DFT results

Q: What does r2SCAN+D4 give for the (0001) surface of ScBr2 (space group P63/mmc)?
A: The surface energy is 0.1 J/m2.